| Compound | Symmetry | System | Method | Remark | Result |
|---|---|---|---|---|---|
| GaInAu6Sc8 | C2/m | - | r²SCAN | - | density ρ 9.077 g cm⁻³; ⟨dNN⟩ 2.881 Å; a 15.98 Å; b-axis length 4.813 Å; c-axis lattice parameter 8.335 Å; interaxial angle β in the conventional cell 99.95 deg |
| Al3Ga3Y2 | R-3m | - | r²SCAN | metallic, and in good metals electrons carry most of the heat | B/G 1.63; vl 5.11 km/s; transverse elastic wave velocity vt 2.97 km/s; average sound speed v_avg 3.30 km/s; Debye temperature (ΘD) 366 K; minimum lattice thermal conductivity 0.86 W m-1 K-1 |
| HgSiSe | P3m1 | external pressure of 1 GPa | PBEsol | - | cell volume per atom 21 Å³ per atom |
| Pr4Na5Ge4O16F | I-4 | - | r²SCAN | - | electron DOS mass mde 0.47 mₑ; effective DOS Nc (T = 300 K) 8.1e+18 cm^-3; splitting between the lowest and second-lowest conduction bands 1.48 eV; mh* 12 mₑ; effective hole mass for density of states calculations 13 mₑ; NV (300 K) 1.2e+21 cm^-3 |